DFT results

1. tetragonal NbO$_{2}$F (niobium dioxide fluoride) in P4/mmm, no. 123: r²SCAN+rVV10 volume of the unit cell (4 atoms) 60.40 Å³
2. tetragonal Rh$_{8}$Cu in I4/mmm, no. 139: GFN1-xTB (tight binding) unit-cell volume 256.6 Å³, number of atoms in the cell 18
3. SrB6 in Pm-3m: revPBE+U volume of the unit cell 75.27 Å³, number of atoms in the cell 7, volume per atom 10.75 Å³
4. Na₃Sc₂USe₆ in C2/m: r2SCAN unit cell volume 587.0 Å³, number of formula units Z 2
5. Cd2HgZnS4 in P3m1: LDA unit-cell volume 182.6 Å³, number of formula units Z 1, volume per atom 22.83 Å³
6. tetragonal Ti$_{2}$Co in I4/mcm, no. 140: r2SCAN volume of the unit cell 176.6 Å³, number of atoms in the cell 12
7. tetragonal ZrTiAl$_{6}$ in P4/mmm, no. 123: PBEsol unit cell volume (8 atoms) 129.1 Å³
8. Zr3TiHf2Ge4 in Amm2: r²SCAN+rVV10 unit cell volume 370.7 Å³, number of formula units Z 2